Calculated properties

## SrCr2P2 (I4/mmm, #139)
r2SCAN+SOC results
magnetocrystalline anisotropy coefficient: 0.32 MJ/m³
E_MAE: 0.094 meV per magnetic atom

## VRhPdAu (P4mm, #99)
r2SCAN+SOC results
magnetocrystalline anisotropy coefficient: -0.23 MJ/m³
E_MAE: -0.087 meV per magnetic atom

## Ni4IrPd (P4/mmm, #123)
r2SCAN+SOC results
magnetocrystalline anisotropy coefficient: -3.66 MJ/m³
E_MAE: -0.33 meV per magnetic atom
total spin magnetisation (μ₀M_spin): 0.61 T

## CrNi2Ir (P4/mmm, #123)
r2SCAN+SOC results
magnetocrystalline anisotropy coefficient: 6.84 MJ/m³
E_MAE: 2.0 meV per magnetic atom
magnetic anisotropy field H_K: 46 T
magnetic hardness parameter κ: 7.78
theoretical limit of the magnetic energy product (BH)_max: 28 kJ/m³
total spin magnetisation (μ₀M_spin): 0.38 T

## MnOs2O8 (P-1, #2)
r2SCAN+SOC results
magnetocrystalline anisotropy coefficient: 1.25 MJ/m³
E_MAE: 1.1 meV per magnetic atom

## CoNi4Pt (Imma)
r2SCAN+SOC results
magnetocrystalline anisotropy coefficient: 2.14 MJ/m³
magnetic anisotropy field H_K: 6.1 T
magnetic hardness parameter κ: 1.86
theoretical limit of the magnetic energy product (BH)_max: 155 kJ/m³
total spin magnetisation (μ₀M_spin): 0.88 T

## MgHf4Co5 (P4/mmm, #123)
r2SCAN+SOC results
magnetocrystalline anisotropy coefficient: 1.86 MJ/m³
E_MAE: 0.36 meV per magnetic atom

## MnGeF6 (R-3, #148)
r2SCAN+SOC results
magnetocrystalline anisotropy coefficient: 0.014 MJ/m³
E_MAE: 0.0088 meV per magnetic atom

## Fe3Pd13 (Amm2, #38)
r2SCAN+SOC results
magnetocrystalline anisotropy coefficient: 0.12 MJ/m³
E_MAE: 0.057 meV per magnetic atom
total spin magnetisation (μ₀M_spin): 0.71 T

## Zr4FeRh (P4/mcc)
r2SCAN+SOC results
magnetocrystalline anisotropy coefficient: -0.29 MJ/m³
E_MAE: -0.21 meV per magnetic atom

## Ca2NiMnO6 (P312, #149)
r2SCAN+SOC results
magnetocrystalline anisotropy coefficient: -0.35 MJ/m³
E_MAE: -0.27 meV per magnetic atom
total spin magnetisation (μ₀M_spin): 0.28 T

## Fe3Al (I4/mmm)
r2SCAN+SOC results
magnetocrystalline anisotropy coefficient: 1.95 MJ/m³
E_MAE: 0.20 meV per magnetic atom
magnetic anisotropy field H_K: 2.8 T
magnetic hardness parameter κ: 0.88
theoretical limit of the magnetic energy product (BH)_max: 626 kJ/m³
total spin magnetisation (μ₀M_spin): 1.77 T
lab value: Fe3Al (Fm-3m): saturation magnetisation = 1.1 T (293 K); Fe3Al (phase not stated): magnetic anisotropy constant = 0.004 MJ/m³ (quenched, disordered, 13.9 wt% Al)

## Co4Ni15Pt (P4/mmm, #123)
r2SCAN+SOC results
magnetocrystalline anisotropy coefficient: -1.26 MJ/m³
E_MAE: -0.090 meV per magnetic atom
total spin magnetisation (μ₀M_spin): 1.04 T

## MnFe2SnN (P4/mmm, #123)
r2SCAN+SOC results
magnetocrystalline anisotropy coefficient: -1.35 MJ/m³
E_MAE: -0.18 meV per magnetic atom
total spin magnetisation (μ₀M_spin): 0.32 T

## VRh4Ga3 (P4/mmm)
r2SCAN+SOC results
magnetocrystalline anisotropy coefficient: 0.38 MJ/m³
E_MAE: 0.26 meV per magnetic atom

## NiIr6Ga5 (Immm)
r2SCAN+SOC results
magnetocrystalline anisotropy coefficient: 0.70 MJ/m³
total spin magnetisation (μ₀M_spin): 0.11 T

## MnZr(AsO4)2 (I-4m2, #119)
r2SCAN+SOC results
magnetocrystalline anisotropy coefficient: 0.028 MJ/m³
E_MAE: 0.025 meV per magnetic atom

## CrSnSe2 (R-3m, #166)
r2SCAN+SOC results
magnetocrystalline anisotropy coefficient: 0.47 MJ/m³
E_MAE: 0.28 meV per magnetic atom

## RbKCoO3 (P21/m, #11)
r2SCAN+SOC results
magnetocrystalline anisotropy coefficient: 0.19 MJ/m³
E_MAE: 0.11 meV per magnetic atom

## TaV2Fe3 (P4/mmm)
r2SCAN+SOC results
magnetocrystalline anisotropy coefficient: -0.37 MJ/m³
total spin magnetisation (μ₀M_spin): 0.43 T

## ZrCoIrIn (F-43m, #216)
r2SCAN+SOC results
magnetocrystalline anisotropy coefficient: -2.35 MJ/m³
E_MAE: -0.97 meV per magnetic atom

## calcium manganese pyrophosphate (P-1, #2)
r2SCAN+SOC results
magnetocrystalline anisotropy coefficient: 0.055 MJ/m³
E_MAE: 0.045 meV per magnetic atom

## Ti6FeS2 (P-62m, #189)
r2SCAN+SOC results
magnetocrystalline anisotropy coefficient: 0.064 MJ/m³
E_MAE: 0.052 meV per magnetic atom

## Nb8Fe2PdSb4 (I-42m, #121)
r2SCAN+SOC results
magnetocrystalline anisotropy coefficient: 1.38 MJ/m³
E_MAE: 1.2 meV per magnetic atom

## V2Se3S (P-6m2, #187)
r2SCAN+SOC results
magnetocrystalline anisotropy coefficient: -0.89 MJ/m³
E_MAE: -0.33 meV per magnetic atom

## Sc2Co2Al (Cmmm, #65)
r2SCAN+SOC results
magnetocrystalline anisotropy coefficient: 0.031 MJ/m³
E_MAE: 0.0080 meV per magnetic atom
total spin magnetisation (μ₀M_spin): 0.24 T

## FeCoAlGe (F-43m, #216)
r2SCAN+SOC results
magnetocrystalline anisotropy coefficient: 0.68 MJ/m³

## CrFe2Ni9 (P4/mmm, #123)
r2SCAN+SOC results
magnetocrystalline anisotropy coefficient: 0.17 MJ/m³
E_MAE: 0.012 meV per magnetic atom
magnetic anisotropy field H_K: 0.32 T
magnetic hardness parameter κ: 0.35
theoretical limit of the magnetic energy product (BH)_max: 260 kJ/m³
total spin magnetisation (μ₀M_spin): 1.34 T

## InCrSbF6 (P1, #1)
r2SCAN+SOC results
magnetocrystalline anisotropy coefficient: 0.43 MJ/m³
E_MAE: 0.38 meV per magnetic atom
magnetic anisotropy field H_K: 3.3 T
magnetic hardness parameter κ: 2.26
theoretical limit of the magnetic energy product (BH)_max: 21 kJ/m³
total spin magnetisation (μ₀M_spin): 0.32 T